LiInSe2 [Pna21], F on Se's site, site 4a at 0.08 0.12 0.37 by r2SCAN+rVV10 with HSE06 band edges => transition level above valence band (+1/-1) 1.58 eV, transition level below conduction band (+1/-1) 1.08 eV
Tm4O4(BO3)Cl [P21/c], Zr on Tm's site, site 4e at 0.07 0.62 0.41 by HSE06 (remark: 4f levels left out) => transition level above valence band (+1/0) 5.30 eV, transition level below conduction band (+1/0) 1.24 eV, transition level above valence band (0/-1) 5.71 eV, transition level below conduction band (0/-1) 0.82 eV, transition level above valence band (-1/-2) 6.03 eV, transition level below conduction band (-1/-2) 0.50 eV
C<sub>3</sub>CoN<sub>3</sub>Sr<sub>3</sub> [P6<sub>3</sub>/m], carbon-site vacancy by r2SCAN with HSE06 band edges => transition level above valence band (+1/0) 0.48 eV, transition level below conduction band (+1/0) 1.21 eV, transition level above valence band (0/-1) 0.84 eV, transition level below conduction band (0/-1) 0.85 eV, transition level above valence band (-1/-2) 1.52 eV, transition level below conduction band (-1/-2) 0.17 eV
CaGa2Se4 [Fddd], V on Ga's site, site 32h at 0.08 0.3 0.25 by HSE06 => transition level above valence band (+1/0) 0.40 eV, transition level below conduction band (+1/0) 2.64 eV, transition level above valence band (0/-1) 1.96 eV, transition level below conduction band (0/-1) 1.07 eV
Br<sub>2</sub>LaS<sub>2</sub>Sb [P2<sub>1</sub>/c], sulfur-site vacancy, site 4e at 0.16 0.07 0.81 by HSE06 => transition level above valence band (+2/+1) 1.23 eV, transition level below conduction band (+2/+1) 1.76 eV, transition level above valence band (+1/0) 1.36 eV, transition level below conduction band (+1/0) 1.63 eV
Mg2CdSe3 [Cc], Cd vacancy by HSE06 (remark: further charges may be stable) => transition level above valence band (+2/0) 0.95 eV, transition level below conduction band (+2/0) 1.94 eV, transition level above valence band (0/-1) 1.11 eV, transition level below conduction band (0/-1) 1.77 eV, transition level above valence band (-1/-2) 1.33 eV, transition level below conduction band (-1/-2) 1.55 eV
zircon-type CeO<sub>4</sub>Si, phosphorus dopant on a silicon site by r2SCAN with HSE06 band edges (remark: further charges may be stable; Its formation energy is below zero at every Fermi level, so either the crystal takes up this defect in bulk, or a competing phase that would limit it isn't listed) => transition level above valence band (+1/0) 2.42 eV, transition level below conduction band (+1/0) 0.76 eV
BaCu2O2 [I41/amd], Mg on Cu's site by r2SCAN with HSE06 band edges => transition level above valence band (+1/0) 2.51 eV, transition level below conduction band (+1/0) 0.07 eV
O<sub>11</sub>P<sub>2</sub>W<sub>2</sub> [Pnma], native oxygen interstitial by HSE06 => transition level above valence band (+2/+1) 1.05 eV, transition level below conduction band (+2/+1) 2.91 eV, transition level above valence band (+1/0) 2.21 eV, transition level below conduction band (+1/0) 1.75 eV, transition level above valence band (0/-2) 3.44 eV, transition level below conduction band (0/-2) 0.52 eV
O<sub>0.5714</sub>In<sub>0.1429</sub>Ga<sub>0.1429</sub>Zn<sub>0.1429</sub> glass, copper interstitial, mean over sites by HSE06 (remark: this method failed its lab check; a learned potential made the glass; only 1 of 6 sites gave a value) => transition level above valence band (+1/0) 3.22 eV, transition level below conduction band (+1/0) -0.44 eV, transition level above valence band (0/-1) 3.36 eV, transition level below conduction band (0/-1) -0.58 eV
Ba<sub>3</sub>Nb<sub>2</sub>O<sub>9</sub>Zn [P-3m1], antisite barium on the zinc sublattice by HSE06 => transition level above valence band (+2/0) 1.50 eV, transition level below conduction band (+2/0) 2.85 eV
F<sub>6</sub>NiSr [R-3m], fluorine-site vacancy by HSE06 => transition level above valence band (+1/0) 1.03 eV, transition level below conduction band (+1/0) 2.91 eV
ZB InP, manganese interstitial by r2SCAN+rVV10 with HSE06 band edges (remark: further charges may be stable) => transition level above valence band (+2/+1) 1.36 eV, transition level below conduction band (+2/+1) 0.06 eV
In<sub>2</sub>Se<sub>4</sub>Sr [Fddd], lanthanum dopant on a strontium site, site 8a at 0.12 0.12 0.12 by HSE06 (remark: further charges may be stable) => transition level above valence band (+1/0) 2.52 eV, transition level below conduction band (+1/0) 0.03 eV
N<sub>2</sub>OSrW [P1], manganese dopant on a tungsten site, site 1a at 0.1 0.16 0.61 by HSE06 (remark: further charges may be stable) => transition level above valence band (-1/-2) 0.66 eV, transition level below conduction band (-1/-2) 0.75 eV
K<sub>2</sub>O<sub>5</sub>Si<sub>2</sub> [Cc], fluorine dopant on an oxygen site, site 4a at 0.4 0.08 0.22 by HSE06 => transition level above valence band (+1/-1) 4.91 eV, transition level below conduction band (+1/-1) 1.26 eV
Zn3BeS4 [I-42m], Zn on S's site by r2SCAN with HSE06 band edges => transition level above valence band (-1/-2) 3.75 eV, transition level below conduction band (-1/-2) 0.25 eV
AlV3O9 [C2/c], V vacancy, site 8f at 0.12 0.1 0.18 by HSE06 (remark: further charges may be stable) => transition level above valence band (+2/+1) 1.17 eV, transition level below conduction band (+2/+1) 2.72 eV, transition level above valence band (+1/-1) 2.21 eV, transition level below conduction band (+1/-1) 1.69 eV, transition level above valence band (-1/-2) 3.47 eV, transition level below conduction band (-1/-2) 0.43 eV
zircon-type O<sub>4</sub>ScV [I4<sub>1</sub>/amd], oxygen-site vacancy by HSE06 (remark: further charges may be stable) => transition level above valence band (+1/0) 3.66 eV, transition level below conduction band (+1/0) 0.59 eV
Ba<sub>2</sub>BiMgSb [Cmc2<sub>1</sub>], antimony-site vacancy by r2SCAN+rVV10 with HSE06 band edges (remark: further charges may be stable) => transition level above valence band (+2/+1) 0.55 eV, transition level below conduction band (+2/+1) 0.64 eV, transition level above valence band (+1/0) 1.18 eV, transition level below conduction band (+1/0) 0.02 eV
S<sub>2</sub>Ti [R-3m], fluorine dopant on a sulfur site by DD-RSH-CAM (remark: further charges may be stable) => transition level above valence band (+1/0) 0.74 eV, transition level below conduction band (+1/0) 0.00 eV
C<sub>15</sub>H<sub>10</sub>CdO<sub>6</sub> [P2/c], hydrogen-site vacancy, site 4g at 0.47 0.07 0.1 by HSE06 => transition level above valence band (+1/0) 0.18 eV, transition level below conduction band (+1/0) 3.13 eV
alpha-SnSe [Pnma], N on Se's site by HSE06 => transition level above valence band (0/-1) 0.00 eV, transition level below conduction band (0/-1) 1.05 eV
InO<sub>3</sub>Pr perovskite, oxygen-site vacancy, site 8d at 0.2 0.56 0.69 by HSE06 (remark: further charges may be stable; 4f levels left out) => transition level above valence band (+2/+1) 2.66 eV, transition level below conduction band (+2/+1) 1.55 eV, transition level above valence band (+1/0) 2.68 eV, transition level below conduction band (+1/0) 1.53 eV
HgP2 [Pna21], O on P's site, site 4a at 0.01 0.73 0.15 by r2SCAN with HSE06 band edges => transition level above valence band (+1/-1) 1.07 eV, transition level below conduction band (+1/-1) 0.85 eV
B<sub>10</sub>O<sub>21</sub>Pb<sub>6</sub> [P-1], silicon dopant on a boron site, site 2i at 0.44 0.57 0.8 by HSE06 => transition level above valence band (+1/0) 3.73 eV, transition level below conduction band (+1/0) 0.63 eV, transition level above valence band (0/-1) 3.78 eV, transition level below conduction band (0/-1) 0.58 eV
benitoite-type KMgO<sub>9</sub>P<sub>3</sub>, oxygen-site vacancy, site 12l at 0.07 0.41 0.12 by DD-RSH-CAM (remark: further charges may be stable) => transition level above valence band (+2/+1) 3.52 eV, transition level below conduction band (+2/+1) 6.60 eV, transition level above valence band (+1/0) 3.77 eV, transition level below conduction band (+1/0) 6.36 eV
orthoenstatite-type GeMgO<sub>3</sub>, magnesium-site vacancy, site 8c at 0.16 0.12 0.51 by HSE06 => transition level above valence band (+2/0) 0.99 eV, transition level below conduction band (+2/0) 4.00 eV, transition level above valence band (0/-1) 1.37 eV, transition level below conduction band (0/-1) 3.63 eV, transition level above valence band (-1/-2) 1.78 eV, transition level below conduction band (-1/-2) 3.21 eV
anti-CdCl2-type Cs<sub>2</sub>O, fluorine dopant on an oxygen site by HSE06 => transition level above valence band (+1/0) 2.21 eV, transition level below conduction band (+1/0) 0.05 eV
Ba<sub>2</sub>O<sub>9</sub>P<sub>2</sub>Te [P-1], antisite tellurium on the barium sublattice, site 2i at 0.37 0.81 0.42 by r2SCAN with HSE06 band edges => transition level above valence band (-1/-2) 4.25 eV, transition level below conduction band (-1/-2) 0.91 eV
ordered Mg<sub>0.5</sub>Cd<sub>0.5</sub>O [R-3m], terbium dopant on a cadmium site by HSE06 (remark: 4f levels left out) => transition level above valence band (+1/0) 2.92 eV, transition level below conduction band (+1/0) 0.02 eV
INTh [P4/nmm], antisite nitrogen on the iodine sublattice by DD-RSH-CAM => transition level above valence band (+1/0) 1.78 eV, transition level below conduction band (+1/0) 2.51 eV, transition level above valence band (0/-2) 2.95 eV, transition level below conduction band (0/-2) 1.35 eV